Calculated properties

orthorhombic FeIr₂Co (Pmmn, #59) was studied in PBEsol+SOC (remark: another spin order may be lower), where its total spin moment equals 2.38 μB/formula unit. Within HSEsol, hexagonal perovskite cesium vanadium trichloride (remark: not the ground state) is found to have a magnetic moment per formula unit of 3.0 μB. Within r2SCAN, tetragonal barium titanate is found to have a magnetic moment of 0.00 μB/formula unit. Within r2SCAN, RbAgFeO2 (Cccm) is found to have a magnetic moment of 0.00 μB per formula unit. orthorhombic Mn₂SnBi₂ (Ibam, #72) was studied in r2SCAN, where its total spin moment equals 7.47 μB per formula unit. Within r²SCAN+U, orthorhombic Co₂IrO₄ (Imma, #74) is found to have a net magnetic moment of 0.00 μB/formula unit. hexagonal Na₅MgGeSb (P6̄m2, #187) was studied in r²SCAN+rVV10, where its total spin moment equals 0.00 μB/formula unit. Within r²SCAN+rVV10, monoclinic NiAuTe₄ (P2/m, #10) is found to have a total magnetic moment of 0.38 μB/formula unit. Within LDA+U, Heusler NdCu₂In (remark: other calculations of this phase find no net moment) is found to have a net moment per formula unit of 3.78 μB. tetragonal uranium diantimonide (USb₂) (P4/nmm, #129) was studied in r2SCAN, where its net magnetic moment equals 0.00 μB/formula unit. Within HSE06, cubic lead zirconate (Pm3̄m, #221) is found to have a net moment of 0.00 μB/formula unit. FeOCl (Pmmn) was studied in HSE06+D3 (remark: in its own antiferromagnetic order), where its net moment equals 0.00 μB per formula unit. orthorhombic K₂Mn₃Te₄ (Ibam, #72) was studied in r²SCAN+rVV10, where its net magnetic moment equals 0.00 μB/formula unit. Within r2SCAN, hexagonal TbPt₂Cu₃ (P6/mmm, #191) (remark: 4f moments left out) is found to have a total magnetic moment of 0.00 μB per formula unit. Within r2SCAN, rhombohedral Ba₈Hf₃Zr₅O₂₄ (R3̄m, #166) is found to have a total magnetic moment of 0.00 μB per formula unit. KFe4Si3O12 (P-1) was studied in r²SCAN+U, where its total magnetic moment per formula unit equals 0.00 μB.